DFT results

| compound | symmetry | case | functional | remark | result |
|---|---|---|---|---|---|
| CaCuZn | P-6m2 | no spin | r²SCAN | - | E_form -0.2 eV/atom |
| Sn2P2S6 | Pc | - | r2SCAN, static, by perturbation theory | - | static powder d_eff 15.57 pm/V; max. static d_eff (all polarizations parallel) 26.83 pm/V |
| rutile-type TaO2 | - | - | r2SCAN+rVV10 | - | smallest eigenvalue of the plasma frequency tensor 3.01 eV; solar absorptivity of a planar surface 53 %; Q_LSP (−ε′/ε″) at 633 nm 1.09; optical reflectance for 633 nm light 36 %; visible light transmittance of a film 10 nm thick 88 %; variation of reflectance R with polarisation at 633 nm 81 points |
| Hg3Ge | R-3m, #166 | - | GGA-PBE | - | average volume per atom 34 Å^3/atom |
| Li3MnNH2 | P4/nmm, #129 | - | r2SCAN+rVV10 | - | largest atom-resolved magnetic moment 3.49 Bohr magnetons; saturation magnetic polarisation J_s 0.00 T; min(E_non-FM) − E_FM -927.6 meV per magnetic atom |
| YSF | R-3m, #166 | - | r²SCAN | - | magnetic moment 0.0 μ_B/atom |
| Ba2NiIrO6 | R-3m, #166 | - | r²SCAN | - | mass per unit volume 7.64 g/cc; cohesive energy per atom 5.21 eV/atom |
| AgZnMoO4(OH) | Pnma, #62 | - | r2SCAN+rVV10 | - | average volume per atom 12 Å^3/atom |
| Hg(OH)F | P212121, #19 | - | HSE | - | calculated band gap 2.8 eV |
| InAlN2 | R3m, #160 | - | PET-OMAD-S (machine-learned potential) | without LO-TO splitting | highest-frequency Γ mode without LO–TO splitting 712 cm-1 |
| tetragonal MgH2 | - | +6.75% shear, axes [001] and [100] | PBEsol on HSE06 bands + SOC | - | orientation-averaged electron mobility at 300 K 95.67 cm²/(V s) |
| ZrNiAl5 | P4/mmm, #123 | - | r²SCAN | - | lowest principal value of ρ_e-ph at 300 K from the r2SCAN functional 14.68 μΩ-cm; resistivity anisotropy ρ_max/ρ_min (r2SCAN) 2.18; phonon-limited electrical resistivity at 77 K from the Ziman formula 2.01 μΩ-cm; temperature coefficient of resistivity (TCR) due to electron-phonon scattering at 300 K, calculated with r2SCAN 0.38 % per K; r2SCAN Drude scattering time τ at 300 K 11.9 fs; r2SCAN plasma frequency 4.79 eV |